{"formula": "monoclinic YZrO3", "sg": "C2, no. 5", "xc": "DFT-r2SCAN", "remark": "without LO-TO splitting", "highest Γ-point phonon frequency [cm-1]": 622}